Calculated properties

At the TM level, YTi2N3 [I4/mmm] shows a volume of 11.3 Å³ per atom. At the r²SCAN+rVV10 with HSE06 band edges level, Pt(111) bonded to TiO2-terminated BaTiO3(001) shows an electron barrier of 0.621 eV. At the r2SCAN meta-GGA level, Rb6(AsF6)F6 [R-3] shows a theoretical band gap of 0.00 eV. According to r2SCAN meta-GGA, the (10-1) surface of Y3Mg2NbN6 [C2/m] has a surface ionization energy of 3.85 eV. At the r2SCAN meta-GGA level, K4In2Si8O21 [P21/c] shows an elastic constant (C46) of 0.4 GPa. At the MACE-MPA-0 (a learned potential that was trained on PBE), at its own relaxed structure and not DFT's level, rock-salt NaBr [Fm-3m] shows a formation energy of -1.58 eV per atom. Experimentally, it has a formation enthalpy of -361.02 kJ/mol (298.15 K). According to HSE12, neutral interstitial oxygen in Ti6Bi2N [P-3m1] (27-atom simulation cell) has a density of states within about 0.4 eV of the Fermi level of 0.575 states/eV per atom. According to r²SCAN+rVV10, Sn3TeSe6 [P21/m] has a nearest neighbours (Te–Se) of 2.59 Å and a nearest neighbours (Sn–Se) of 2.69 Å. According to r²SCAN+rVV10, the (0001) surface of Ac3SnSe2 [P-3m1] has a surface energy of 0.92 J/m². At the r2SCAN meta-GGA level, Pt5ZnP [P4/mmm] shows a bulk modulus of 234 GPa. According to r²SCAN+rVV10, Cs2TiSe4 [C2/m] has an energy above hull of 39 meV/atom, a cohesive energy of 3.74 eV/atom and a density of 4.14 g/cm³. According to r2SCAN meta-GGA, Ca2AgIn8 [P4/mmm] has a volume of 25.3 Å³ per atom. At the r²SCAN+U level, ZnNi2O4 [I41/a] (calculated at 600 K) shows a lattice thermal conductivity within one 100 nm grain (a) of 6.1 W/(m K), a lattice thermal conductivity within one 100 nm grain (b) of 6.1 W/(m K) and a lattice thermal conductivity within one 100 nm grain (c) of 6.8 W/(m K). According to r2SCAN meta-GGA, ZrZnIn [C2/m] has an interband ε2 (3 eV) of 13 and an interband ε2 (5 eV) of 13. According to HSE06 + SOC, holes in SrCaLaSbO6 [Pc] (remark: The holes are so heavy that they may hop rather than move in bands, which the calculation assumes) has a highest power factor over relaxation time (300 K) of 12 ×10¹⁰ W/(m K² s) and a highest power factor over relaxation time (600 K) of 14 ×10¹⁰ W/(m K² s). According to r2SCAN meta-GGA, Ir3Ga5 [P-4n2] has a plasma frequency of 1.15 eV, a rms Fermi velocity of 3.21 ×10⁵ m/s, a resistivity times mean free path of 152 ×10⁻¹⁶ Ω m², a lowest plasma frequency of 1.09 eV, a highest plasma frequency of 1.25 eV and a resistivity times mean free path along best axis of 146 ×10⁻¹⁶ Ω m². According to Boltzmann equation in r²SCAN, Mg2GeSiAs4 [I-4] has a share of the lattice thermal conductivity that is tunnelling between modes at 300 K by the Boltzmann equation in r2SCAN of 0.38 %, a ratio of the best direction's lattice thermal conductivity to the worst's at 300 K by the Boltzmann equation in r2SCAN of 1.07, a lattice thermal conductivity in its worst direction at 300 K by the Boltzmann equation in r2SCAN of 16.69 W/(m K), a mean width of the phonons, as a share of their frequency, at 300 K by the Boltzmann equation in r2SCAN of 0.59 % and a mean lattice thermal conductivity in r2SCAN at 300 K of 17.1 W/(m K). At the rSCAN level, Pt2Mg3Ag3 [R-3m] (1 + 1 superlattice) shows a reflectance at 589 nm of 61.41 %, a refractive index at 589 nm of 1.964, an extinction coefficient at 589 nm of 3.402, a refractive index at 193 nm of 1.052 and an extinction coefficient at 193 nm of 1.474. At the r2SCAN meta-GGA level, Y2RuGa [P4/mmm] shows a mean Bader charge (Y) of 1.53 e, a mean Bader charge (Ru) of -1.75 e and a mean Bader charge (Ga) of -1.30 e. At the DFT (PBEsol) level, Lu2Zr2O7 [C2/m] shows a volume of 15.6 Å³ per atom. According to HSE06 + SOC, holes in KSrNb2O6F [Immm] has a Seebeck coefficient at 600 K (doping 1e+18 per cm³) of 671 μV/K, a Seebeck coefficient at 600 K (doping 1e+19 per cm³) of 473 μV/K, a Seebeck coefficient at 600 K (doping 1e+20 per cm³) of 277 μV/K and a Seebeck coefficient at 600 K (doping 1e+21 per cm³) of 98 μV/K. According to r2SCAN meta-GGA, NaCu2PSe4 [I-42m] has an electron mass (in the ab plane) of 0.24 m_e and an electron mass (along c) of 0.20 m_e. At the r2SCAN meta-GGA level, the (110) surface of ZnSb2 [C2/c] shows a surface energy of 0.45 J/m². According to PET-OMat-S (machine-learned potential), CoSnPb [Ima2] has a shear modulus (Hill average) of 36.78 GPa, a Young's modulus (Hill average) of 94.66 GPa, a highest zone-centre vibration of the computed cell of 174.8 cm⁻¹, a Poisson's ratio (Hill average) of 0.287, a longitudinal speed of sound in a polycrystal of 3.397 km/s and a transverse speed of sound in a polycrystal of 1.857 km/s.